Computed values

Task: estimate the r2SCAN meta-GGA result for tetragonal CaPd2Si2 [I4/mmm, tetragonal].
Answer: cell volume (Z = 2) 173.6 Å³ and volume per atom 17.36 Å³

Task: estimate the r2SCAN meta-GGA result for FeSc2Ge2 [Immm].
Answer: unit cell volume 175.5 Å³ and number of formula units Z 2

Q: What does r2SCAN meta-GGA give for monoclinic Pb2HgO2Cl2 [C2/m, monoclinic]?
A: The cell volume V is 311.8 Å³ and the number of atoms in the cell is 14.

Q: What does DFT (PBEsol) give for orthorhombic TaTi3Si4 [Pmmm, orthorhombic]?
A: The cell volume V is 116.3 Å³ and the number of atoms in the cell is 8.

Q: What does DFT-LDA give for tetragonal SrIrGe3 [I4mm, tetragonal]?
A: The conventional cell volume is 194.2 Å³, the number of atoms in the cell is 10 and the volume per atom is 19.42 Å³.

Q: What does r2SCAN meta-GGA give for SrRhNiSb2 [P4/nmm]?
A: The cell volume V (10 atoms) is 211.9 Å³ and the volume per atom is 21.19 Å³.

Q: What does r²SCAN+D3(BJ)-ATM give for tetragonal potassium niobate?
A: The unit cell volume is 64.36 Å³, the number of formula units Z is 1 and the volume per atom is 12.87 Å³.

Task: estimate the DFT (PBEsol) result for monoclinic Li2Tl2STe3 [C2, monoclinic].
Answer: unit cell volume 486.7 Å³ and number of formula units Z 2

Task: estimate the r²SCAN+rVV10 result for orthorhombic YVO3 [Pnma, orthorhombic].
Answer: conventional cell volume (20 atoms) 222.6 Å³ and volume per atom 11.13 Å³

Q: What does r2SCAN meta-GGA give for tetragonal KTa10W40Te10 [I4/m, tetragonal]?
A: The cell volume is 2451 Å³ and the number of formula units Z is 2.

Task: estimate the PET-OMAD-S+D3(BJ) (machine-learned potential) result for TiO2 [P3221].
Answer: unit cell volume (9 atoms) 174.0 Å³

Task: estimate the HSE06 hybrid DFT result for rhombohedral Pb3CdTe4 [R-3m, rhombohedral].
Answer: conventional cell volume (hexagonal axes, Z = 3) 788.1 Å³

Q: What does DFT (PBEsol) give for BaLaPd2P2 [P-3m1]?
A: The unit-cell volume (Z = 1) is 131.7 Å³.

Task: estimate the rSCAN result for cubic Cs2AuCl [Fm-3m, cubic].
Answer: cell volume V (Z = 4) 601.5 Å³ and volume per atom 37.59 Å³

Task: estimate the r2SCAN meta-GGA result for tetragonal Pd14AlSn [P4/mmm, tetragonal].
Answer: volume of the unit cell (16 atoms) 241.3 Å³

Task: estimate the r²SCAN+D4 result for tetragonal Cd2SCl2 [I-4m2, tetragonal].
Answer: cell volume V 268.5 Å³ and number of formula units Z 2

Task: estimate the vdW-DF2 result for hexagonal V4C2SSe [P-6m2, hexagonal].
Answer: volume of the conventional unit cell 102.6 Å³ and number of formula units Z 1

Task: estimate the PET-MAD-S 1.6 (machine-learned potential) result for monoclinic BaTa2Se5S [Cm, monoclinic].
Answer: unit-cell volume (18 atoms) 538.8 Å³

Task: estimate the r²SCAN+rVV10 result for monoclinic TaCo3CuAs4 [Pm, monoclinic].
Answer: unit cell volume (9 atoms) 133.5 Å³

Task: estimate the r2SCAN meta-GGA result for ScInTa2O8 [P2].
Answer: volume of the unit cell (12 atoms) 143.4 Å³

Task: estimate the PET-OMat-S (machine-learned potential) result for L12 Ni3Ge [Pm-3m, cubic].
Answer: unit cell volume 45.44 Å³ and number of formula units Z 1

Task: estimate the rVV10 result for trigonal Mg2MnBr6 [P-31m, trigonal].
Answer: unit-cell volume 241.8 Å³ and number of formula units Z 1

Q: What does DFT (PBE) give for rhombohedral Y2MnAlO6 [R-3, rhombohedral]?
A: The conventional cell volume (hexagonal axes, 30 atoms) is 328.3 Å³.

Q: What does DFT (PBEsol) give for trigonal ordered Pb2SnS1.5Te1.5 [P3m1, trigonal]?
A: The unit cell volume (12 atoms) is 343.1 Å³.

Task: estimate the r²SCAN+rVV10 result for trigonal Zr4AsTe5 [P3m1, trigonal].
Answer: unit cell volume 273.0 Å³ and number of formula units Z 1

Task: estimate the optB88-vdW result for TaMoSe2Te2 [P3m1].
Answer: unit cell volume (Z = 1) 149.5 Å³ and volume per atom 24.91 Å³

Q: What does MS2 give for wurtzite aluminum nitride [P63mc, hexagonal]?
A: The unit cell volume (Z = 2) is 41.48 Å³ and the volume per atom is 10.37 Å³.

Task: estimate the DFT (PBE) result for hexagonal Fe6GeAs2 [P-62m, hexagonal].
Answer: unit cell volume 113.0 Å³ and number of formula units Z 1

Q: What does DFT-LDA give for monoclinic ZrTaNbN3 [C2/m, monoclinic]?
A: The volume of the unit cell is 258.8 Å³ and the number of atoms in the cell is 24.

Q: What does r²SCAN+U give for BaLaMnF7 [Pna21]?
A: The unit-cell volume is 584.8 Å³ and the number of atoms in the cell is 40.

Q: What does MACE-MPA-0 (machine-learned potential) give for antifluorite rubidium selenide?
A: The conventional cell volume is 549.7 Å³ and the number of atoms in the cell is 12.

Q: What does DFT (PBE) give for rhombohedral ordered Cd0.5Hg0.5S0.5Te0.5 [R3m, rhombohedral]?
A: The unit cell volume (hexagonal axes, 12 atoms) is 375.8 Å³ and the volume per atom is 31.31 Å³.